Calculated properties

## monoclinic TcBe35O36 (Cm)
HSE results
computed band gap: 2.49 eV

## CaLaAsS (R3m)
r2SCAN+rVV10 and r2SCAN results
stiffness matrix element C11: 116 GPa
stiffness matrix element C12: 34.9 GPa
stiffness matrix element C13: 40.1 GPa
stiffness matrix element C33: 95.3 GPa
stiffness matrix element C44: 45.6 GPa
stiffness matrix element C14: 9.0 GPa

## rhombohedral ZnBa2Si (R3m)
LDA results
density of electronic states g(E) within roughly 0.2 eV on either side of the Fermi level: 0.697 states/eV per atom
average vF: 2.840 10⁵ m/s

## Nb5VO15 (Cc)
r²SCAN results
mass density: 5.06 g/cm3
cohesive energy: 6.59 eV per atom

## monoclinic Sb3AsS6 (P21/m)
r2SCAN+rVV10 results
me* (DOS): 1.1 m_e
NC (300 K): 2.9e+19 per cm³
gap to the next-higher conduction band: 0.14 eV
hole mass: 1.4 m_e
density of states effective mass of holes: 2.4 m_e
effective valence band density of states (300 K): 9.2e+19 per cm³

## monoclinic CoNb2P (P21/m)
r²SCAN results
cobalt electric field gradient (Vzz): 2.78 ×10²¹ V/m²
ηQ(Co): 0.96
magnitude of e²qQ/h at the Co site: 28.2 MHz
highest Co NQR frequency: 5.45 MHz
phosphorus electric field gradient (Vzz): -0.58 ×10²¹ V/m²
ηQ(P): 0.39

## stannite-type copper zinc tin selenide, Au on the Cu site, 1 of 8 replaced
LDA results
remark: doubtful: it includes the strain energy of another functional's geometry
substitutional energy: 0.85 eV

## triclinic Sn2PbZnP3Sb (P1)
HSE results
electron effective mass: 0.19 m_e